Al0.208In1.792O3 (space group #167), random-alloy phase by DFT (r2SCAN) => mean nearest neighbour distances (In–O) 2.19 Å, mean nearest neighbour distances (Al–O) 2.01 Å
V0.5Nb0.5B2 (space group P6/mmm), random alloy by DFT (r2SCAN) => mean nearest neighbour distances (V–B) 2.35 Å, mean nearest neighbour distances (Nb–B) 2.40 Å
Sc0.35In0.65TaO4 (space group #13), random-alloy phase by DFT (r2SCAN) => mean nearest neighbour distances (In–O) 2.17 Å, mean nearest neighbour distances (Sc–O) 2.13 Å
Zr0.75Sc0.25Au3 (space group #59), random-alloy phase by DFT (r2SCAN) => mean nearest neighbour distances (Sc–Au) 2.95 Å, mean nearest neighbour distances (Zr–Au) 2.95 Å
LaYBiO2 (space group #139), random-alloy phase by DFT (r2SCAN) => mean nearest neighbour distances (La–O) 2.37 Å, mean nearest neighbour distances (Y–O) 2.23 Å